DFT results

[r²SCAN] CuAl intermetallic (Cm, no. 8): elastic tensor component C46 = -16.7 GPa
[r²SCAN] Pd₅Bi intermetallic (C2/m, no. 12): elastic tensor component C46 = -17.6 GPa
[r2SCAN+rVV10] Al₂Si₂O₅(OH)₄ (Cc, no. 9): elastic tensor component C44 = 3.9 GPa, elastic tensor component C55 = 4.3 GPa, elastic tensor component C66 = 69.9 GPa, elastic tensor component C15 = 3.4 GPa, elastic tensor component C25 = 3.3 GPa, elastic tensor component C35 = -5.0 GPa
[r2SCAN+U] VAs₂O₇ (P2₁, no. 4): elastic tensor component C11 = 155 GPa, elastic tensor component C12 = 37.8 GPa, elastic tensor component C13 = 45.4 GPa, elastic tensor component C22 = 82.3 GPa, elastic tensor component C23 = 54.5 GPa, elastic tensor component C33 = 82.3 GPa